DFT results

- Ta6IrAu (Pm-3): DFT (r2SCAN) unit cell volume (Z = 1) 138.3 Å³, volume per atom 17.29 Å³
- HfZrTi2S8 (#35): SevenNet-0+D3(BJ) (machine-learned potential) unit cell volume 499.4 Å³, number of formula units Z 2, volume per atom 20.81 Å³
- V2AgAl (#129): DFT (r2SCAN) unit cell volume 1089 Å³, number of formula units Z 18
- V6RuPd (Pm-3): DFT (PBEsol) unit cell volume (Z = 1) 105.9 Å³
- Y8Si3I8 (R-3m): DFT (PBE) unit cell volume (hexagonal axes, 57 atoms) 2082 Å³
- InScO3 (#156): PBE+D3(BJ) unit cell volume (5 atoms) 65.11 Å³, volume per atom 13.02 Å³
- TaSn2 (#181): PET-OMAD-S (machine-learned potential) unit cell volume (9 atoms) 181.1 Å³, volume per atom 20.13 Å³
- LaN (Cmcm): DFT (r2SCAN) unit cell volume 157.8 Å³, number of atoms in the cell 8
- La2CuAg (R3m): hybrid DFT (HSE06) unit cell volume (hexagonal axes) 362.9 Å³, number of formula units Z 3
- Ga2STe2 (#44): DFT (r2SCAN) unit cell volume (Z = 2) 291.8 Å³, volume per atom 29.18 Å³
- TiReO4 (#12): DFT (r2SCAN) unit cell volume 255.4 Å³, number of formula units Z 4
- Ag2CdGeSTe3 (#40): DFT (PBEsol) unit cell volume 917.9 Å³, number of atoms in the cell 32
- Sr4AgTa3O12 (#14): DFT (r2SCAN) unit cell volume 542.8 Å³, number of atoms in the cell 40, volume per atom 13.57 Å³
- VCr2Mn (#216): SevenNet-l3i5 (machine-learned potential) unit cell volume (Z = 4) 187.6 Å³, volume per atom 11.72 Å³
- sodium yttrium chloride (Na3YCl6) (#148): DFT (PBEsol) unit cell volume (hexagonal axes, Z = 3) 785.4 Å³
- Al2SbP (#187): DFT (LDA) unit cell volume 96.66 Å³, number of formula units Z 1